We ran r²SCAN on alpha-MgH2 in P42/mnm and found that its net moment per formula unit is 0.00 μB.

When Pd2MnSb in Pm-3m, cubic is calculated with GGA-PBE (remark: another spin order may be lower), the total magnetic moment per formula unit is 4.33 μB.

We ran r²SCAN on SrNiAs in P63/mmc and found that its net magnetic moment is 0.23 μB/formula unit.

We ran r²SCAN on HfAu2Cl4F2 in Fmmm, orthorhombic and found that its total magnetic moment per formula unit is 0.00 μB.

We ran r2SCAN+U+rVV10 on Fr2MnFeCl6 in P-3m1 and found that its total magnetic moment is 0.00 μB/formula unit.

When WIn15Se16S8 in Cm, monoclinic is calculated with r2SCAN+rVV10, the magnetic moment is 1.00 μB/formula unit.

We ran LAK on cobalt ferrite in Imma, orthorhombic and found that its magnetic moment is 3.00 μB per formula unit.

We ran r2SCAN+rVV10 on Sn2Au2ScY in P-4m2, tetragonal and found that its net moment is 0.00 μB/formula unit.

When Ni4PtSr in P-6m2, hexagonal is calculated with PBEsol+SOC (remark: another spin order may be lower), the total spin moment per formula unit is 1.41 μB.

We ran r²SCAN on ZrGa2O5 in Cmcm, orthorhombic and found that its magnetic moment is 0.00 μB per formula unit.

We ran r2SCAN+rVV10 on Li5LaGe2 in R-3m and found that its net magnetic moment is 0.00 μB per formula unit.

We ran r²SCAN on NaCsSiAs2 in Fddd, orthorhombic and found that its net magnetic moment is 0.00 μB/formula unit.